* V2Ni5Ir (Pbam): DFT (r2SCAN) largest spin moment within a sphere 0.75 μB, best other order less best altermagnet -21 meV per magnetic atom
* KFe2S3 (Cmcm): DFT (r2SCAN) largest spin moment within a sphere 3.07 μB, best other order less best altermagnet -4.0 meV per magnetic atom
* USiO4 (I41/amd): r²SCAN+U largest spin moment within a sphere 1.69 μB
* Rb3WCl7 (P4/mbm): r²SCAN+U+rVV10 largest spin moment within a sphere 1.25 μB, best other order less best altermagnet -0.5 meV per magnetic atom
* Nb4MoFe (P4/mmm): DFT (r2SCAN) largest spin moment within a sphere 2.01 μB
* BaFeAgP (P4/nmm): DFT (r2SCAN) largest spin moment within a sphere 2.52 μB
* Cs2Li2USe4 (C2/m): r²SCAN+rVV10 largest spin moment within a sphere 1.99 μB
* ZrTaZn4 (F-43m): DFT (r2SCAN) largest spin moment within a sphere 0.66 μB